Simulation summary

Task: estimate the r2SCAN+rVV10 result for SrAg$_3$Au$_2$ (P4/nmm).
Answer: cell volume V (Z = 2) 271.0 Å³ and volume per atom 22.58 Å³

Task: estimate the r2SCAN+rVV10 result for GeCl$_3$F (Cmc2$_1$).
Answer: unit cell volume (Z = 4) 531.4 Å³